DFT results

[r2SCAN+D3(BJ)] monoclinic CdSnO3 in #11, -1.5% [010] uniaxial strain: volume = 15 Å³/atom
[r2SCAN meta-GGA] Ti4CAs2N in P-3m1 (remark: metallic, and in good metals electrons carry most of the heat): electronic thermal conductivity by Wiedemann Franz at 300 K = 19 W/(m K), bulk over shear modulus = 1.84, longitudinal sound speed = 7.42 km/s, transverse sound speed = 4.17 km/s, mean sound speed = 4.64 km/s, Debye temperature = 586 K, minimum lattice thermal conductivity = 1.6 W/(m K)
[r2SCAN meta-GGA] tetragonal Mg3In4Ga in #139: reflectance (450 nm) = 87 %, reflectance (550 nm) = 88 %, reflectance (633 nm) = 87 %, reflectance (650 nm) = 87 %
[r2SCAN+DMFT at 600 K with a fixed double counting, paramagnetic, with an assumed rate for phonons] orthorhombic Mg2MnCu3Sb2As in #44, double counting: fixed, bands: r2scan, kelvin: 600: resistivity at 600 K by DMFT = 356 μΩ cm
[r2SCAN meta-GGA] tetragonal Ta3Mn4Al in #123: absorption of a small sphere in water (400 to 700 nm) = 10 μm²/μm³, absorption of a small sphere in water (700 to 1350 nm) = 3.7 μm²/μm³
[r2SCAN + spin-orbit coupling] Ca5Sb3F in I4/mcm, holes (remark: The undoped crystal's own electrons and holes change the coefficient by 10 μV/K or more up to 10¹⁹ per cm³ at 900 K, and the second set's often at heavier doping and lower temperature too. Those values hang on the gap, and on giving electrons and holes the same relaxation time. r2SCAN usually makes a gap too narrow. HSE06 gives these bands a gap of 0.81 eV): Seebeck coefficient at 900 K (doping 1e+18 per cm³) = 200 μV/K, Seebeck coefficient at 900 K (doping 1e+19 per cm³) = 324 μV/K, Seebeck coefficient at 900 K (doping 1e+20 per cm³) = 174 μV/K, Seebeck coefficient at 900 K (doping 1e+21 per cm³) = 69 μV/K
[DFT (PBEsol)] triclinic Ag2HgPbS2TeSe in #1: volume = 27 Å³/atom
[r2SCAN meta-GGA] trigonal InTa2N2 in #156: formation energy = -0.7 eV/atom
[HSE06 hybrid DFT] CsNaZrSe3 in Cmcm: calculated least direct gap = 2.30 eV, calculated band gap with spin-orbit coupling = 2.22 eV
[r2SCAN+rVV10] trigonal KLi2AcBi2 in #164: field gradient Vzz (K) = -0.85 ×10²¹ V/m², field gradient's asymmetry (K) = 0.00, quadrupole coupling size (K) = 1.24 MHz, highest NQR line (K) = 0.619 MHz, field gradient Vzz (Li) = 0.20 ×10²¹ V/m², field gradient's asymmetry (Li) = 0.00
[r2SCAN+rVV10] hexagonal CsK3ZnSb2 in #194: bulk modulus = 15 GPa
[r2SCAN+rVV10 shifted to the HSE06 gap] rhombohedral Cs3Ce3ThSe8 in #166: onset of direct absorption at 1 per μm = 3.12 eV, calculated onset above band gap = 0.18 eV, onset of direct absorption at 10 per μm = 4.93 eV, direct absorption at 589 nm = 0.00 per μm, efficiency of an ideal solar cell 0.5 μm thick by direct absorption = 2.6 %
[r2SCAN meta-GGA] TaBO4 in I41/amd: electronic permittivity = 4.78, ionic permittivity = 9.56, refractive index = 2.19, birefringence = 0.005, reflectance below the gap = 0.139, electronic polarisability = 7.06 Å³ per formula unit
[r2SCAN+rVV10] cubic titanium nitride (100) on a cubic cadmium telluride (100) substrate (remark: this method failed a lab check: work of separation): work of separation = 0.535 J/m²
[r2SCAN meta-GGA] monoclinic SrAuSn in #12: states at Fermi level with spin-orbit coupling = 0.41 per eV per atom
[r2SCAN+rVV10 with HSE06 band edges] cubic calcium oxide (100)/cubic Ca3PN(110) stack, lattice match 2: valence offset (film less substrate) = -3.54 eV, conduction offset (film less substrate) = 0.154 eV
[r2SCAN meta-GGA] rhombohedral Sr3CaMg8 in #160: mean Bader basin volume (Sr) = 24.4 Å³, mean Bader basin volume (Ca) = 19.1 Å³, mean Bader basin volume (Mg) = 34.5 Å³
[r2SCAN meta-GGA] orthorhombic RuIr3Ga4 in #47: resistivity times mean free path along worst axis = 17.5 ×10⁻¹⁶ Ω m²
[r2SCAN meta-GGA] orthorhombic YRh2Ga5 in #71: interband ε2 (3 eV) = 13, interband ε2 (5 eV) = 9.6
[r2SCAN+rVV10] rhombohedral MgZnTeSe in #160: bulk modulus = 51 GPa
[r2SCAN+rVV10] rhombohedral Cs6CaCl8 in #148: electrons per atom (filled shells, Cs 5p) = 6.0, band centre from the valence band top (filled shells, Cs 5p) = -6.08 eV, electrons per atom (filled shells, Cl 3p) = 5.8, band centre from the valence band top (filled shells, Cl 3p) = -0.66 eV
[phonons at Γ and the response to a field (r2SCAN)] tetragonal KBiTi2O6 in #107, temperature: 300, bands: hse06, carriers: holes, doping: 19: static permittivity, as AMSET was given it = 45.6, polar phonon's effective energy = 52 meV
[r2SCAN+rVV10] orthorhombic CsLi2BrCl2 in #63: electrons per atom (filled shells, Cs 5p) = 6.0, band centre from the valence band top (filled shells, Cs 5p) = -6.04 eV, electrons per atom (filled shells, Br 4p) = 5.7, band centre from the valence band top (filled shells, Br 4p) = -1.09 eV, electrons per atom (filled shells, Cl 3p) = 5.8, band centre from the valence band top (filled shells, Cl 3p) = -0.91 eV
[r2SCAN meta-GGA] tetragonal Sr3Ca12Ag in #123: plasma frequency = 2.93 eV, rms Fermi velocity = 3.40 ×10⁵ m/s, resistivity times mean free path = 21.6 ×10⁻¹⁶ Ω m², lowest plasma frequency = 2.51 eV, highest plasma frequency = 3.11 eV, resistivity times mean free path along best axis = 19.0 ×10⁻¹⁶ Ω m²